Calculated properties

r2SCAN shifted to the HSE06 gap gives K4NaNp3O12 (Im-3m) an E_onset (direct absorption, α = 10/μm) of 4.53 eV, a direct contribution to the absorption coefficient at 589 nm of 0.00 per μm and a limiting efficiency of a 0.5-micrometre-thick solar cell based on the direct absorption spectrum of 0.3 %.